DFT results

Q: What does GGA-PBE give for orthorhombic CdErCsTe3 (space group Cmcm)?
A: The unit cell volume is 930.5 Å³ and the number of atoms in the cell is 24.

Task: estimate the r2SCAN+rVV10 result for tetragonal RbCsGeBr4 (space group I4mm).
Answer: unit cell volume 515.8 Å³ and number of atoms in the cell 14

Task: estimate the HISS result for ScInN2 (space group Cm).
Answer: cell volume V 234.0 Å³, number of formula units Z 4 and volume per atom 14.62 Å³

Q: What does PET-MAD-S 1.6 (machine-learned potential) give for monoclinic BiAs3Te6 (space group P2_1/m)?
A: The unit-cell volume (Z = 2) is 681.5 Å³.